| compound | space group | system | method | remark | result |
|---|---|---|---|---|---|
| C15H11FN2O3S | No. 2 | - | r2SCAN+rVV10 | - | distance to the next valence band 0.01 eV |
| YTi2Sn | Cmcm | - | DFT (r2SCAN) | - | net spin moment (with spin-orbit coupling) 0.36 μB per formula unit |
| NbB (111) [Cmcm]/Cu3Sn (100) [Pmmn] stack | - | - | r2SCAN+rVV10 | - | work of separation 2.80 J/m²; shortest distance across 2.09 Å; contact potential -0.594 eV |
| Ba5Al2Si2 | No. 71 | (001) surface plane | DFT (r2SCAN) | - | surface energy 0.29 J/m² |
| rhombohedral molybdenum(IV) sulfide | - | -2% uniaxial strain along [1-100] | GFN1-xTB (tight binding) | doubtful: it relaxed to a cell whose proportions differ from the given one's by over 8% | lowest optical phonon at the zone centre (negative if imaginary) 239.1 cm⁻¹ |
| NiAuGa | C2/m | - | DFT (r2SCAN) | - | field gradient Vzz (Ni) 0.69 ×10²¹ V/m²; field gradient's asymmetry (Ni) 0.42; quadrupole coupling size (Ni) 2.69 MHz; highest NQR line (Ni) 1.38 MHz; field gradient Vzz (Ga) -3.44 ×10²¹ V/m²; field gradient's asymmetry (Ga) 0.18 |
| RuCuZn2 | No. 123 | - | DFT (PBEsol) | - | lowest optical phonon at the zone centre (negative if imaginary) 120.2 cm⁻¹; resistivity from phonons at 300 K (in the basal plane) 6.461 μΩ cm; resistivity from phonons at 300 K (along c) 11.92 μΩ cm; electron-phonon coupling constant λ 0.155; electrons' mean free path at 300 K 17.33 nm |
| perite PbBiO2Cl | - | - | DFT (r2SCAN) | - | mean phonon frequency (Pb) 82 cm-1; mean phonon frequency (Bi) 111 cm-1; mean phonon frequency (O) 369 cm-1; mean phonon frequency (Cl) 108 cm-1 |
| ordered CuInTe1.5S0.5 | No. 5 | (001) surface plane, terminated by a half-occupied layer of Te over Cu | r2SCAN+rVV10 | - | surface energy 0.58 J/m² |
| ordered In0.3Al0.7Sb | No. 8 | - | r2SCAN+rVV10 | - | bulk modulus 54 GPa |
| Nd2Co12P7 | No. 174 | - | DFT (r2SCAN) | - | states at the Fermi level 0.38 per eV per atom |
| rubidium ozonide (RbO3) | No. 14 | - | hybrid DFT (HSE06) | - | calculated band gap 3.27 eV |
| wolframite-type InVO4 | P2/c | interstitial H | hybrid DFT (HSE06) | - | transition level above valence band (+1/0) 1.94 eV; transition level below conduction band (+1/0) 1.10 eV |
| K2Co3V2O8(OH)2 | No. 12 | - | r2SCAN+U | - | shear modulus 31.8 GPa; Young's modulus 82.9 GPa; Poisson ratio 0.30; density 3.76 g/cm³; hydrostatic bulk modulus 66.5 GPa; universal anisotropy index 0.72 |
| GdYBr6 | C2 | - | r2SCAN+rVV10 | - | net moment 0.88 μB per atom |
| AgZn2InTe4 | No. 121 | - | DFT (r2SCAN) | - | refractive indices for light polarised (across c) 2.944; refractive indices for light polarised (along c) 2.958 |
| strontium niobium oxynitride (SrNbO2N) | No. 46 | - | DFT (r2SCAN) | - | field gradient Vzz (Sr) -1.79 ×10²¹ V/m²; field gradient's asymmetry (Sr) 0.78; quadrupole coupling size (Sr) 13.2 MHz; highest NQR line (Sr) 2.09 MHz; field gradient Vzz (Nb) 7.39 ×10²¹ V/m²; field gradient's asymmetry (Nb) 0.01 |
| Ga2Se2Te | No. 109 | - | hybrid DFT (HSE06) | - | onset of strong absorption (10 per μm) 3.390 eV; reflectance at 589 nm 20.48 %; refractive index at 589 nm 2.653; extinction coefficient at 589 nm 0.000; refractive index at 193 nm 2.299; extinction coefficient at 193 nm 2.083 |
| MgIn12Ga6 | R-3 | - | DFT (r2SCAN) | - | nearest neighbours (Ga–Ga) 2.71 Å; nearest neighbours (In–Ga) 2.90 Å; nearest neighbours (Mg–In) 3.04 Å |
| Hf5Pd9P7 | No. 38 | - | DFT (r2SCAN) | - | states at Fermi level with spin-orbit coupling 0.26 per eV per atom |
| C3H7ClN6 | C2/m | - | r2SCAN+rVV10 | - | mean electron mass 3.90 electron masses |
| RuIr2B2 | No. 194 | - | DFT (r2SCAN) | - | volume 11.2 Å³ per atom |
| ZnIrF6 | No. 148 | (0001) surface plane, terminated by 3 F over Ir, from the bulk band edges | hybrid DFT (HSE06) | - | surface ionization energy 9.59 eV |
| Ti2Ni2Sb | No. 127 | - | DFT (r2SCAN) | - | absorption of a small sphere in water (400 to 700 nm) 12 μm²/μm³; absorption of a small sphere in water (700 to 1350 nm) 4.0 μm²/μm³ |
| Ti5NbZn4 | P4/mmm | - | DFT (r2SCAN) | - | resistivity times mean free path along worst axis 76.3 ×10⁻¹⁶ Ω m² |
| Rb2Cd(CO3)2 | No. 166 | - | DFT (r2SCAN) | - | mean on site force constant (Rb) 57 N/m; mean on site force constant (Cd) 128 N/m; mean on site force constant (C) 842 N/m; mean on site force constant (O) 359 N/m |
| HfZr2P2 | P4/mbm | - | DFT (r2SCAN) | - | unscreened plasma energy of free electrons 2.88 eV; least unscreened plasma energy over polarisations 2.82 eV; lowest plasmon 19.11 eV; plasmonic quality −ε1/ε2 at 633 nm 0.05; sunlight absorbed by an opaque piece 44 %; daylight through a 10 nm film 30 % |
| Sc2ZnGa5 | Pbam | - | DFT (r2SCAN) | - | energy of formation -0.52 eV per atom |
| HfPd8Ga2 | No. 12 | - | DFT (r2SCAN) | - | states at the Fermi level per eV per atom of its element (Hf 5d) 0.74; states at the Fermi level per eV per atom of its element (Pd 4d) 0.24; states at the Fermi level per eV per atom of its element (Ga 4s) 0.12; states at the Fermi level per eV per atom of its element (Ga 4p) 0.41 |
| indium(II) oxide (InO) | No. 139 | (101) surface plane, terminated by O over In, from the bulk band edges | hybrid DFT (HSE06) | - | surface ionization energy 5.52 eV |
| PNSe | No. 145 | - | hybrid DFT (HSE06) | - | calculated smallest direct gap 2.877 eV; hole mass (harmonic mean over directions) 0.841 m_e |
| NdMgCu4 | F-43m | - | DFT (r2SCAN) | - | shear modulus 40.4 GPa; Young's modulus 106 GPa; Poisson ratio 0.31; density 7.31 g/cm³; hydrostatic bulk modulus 95.1 GPa; universal anisotropy index 0.19 |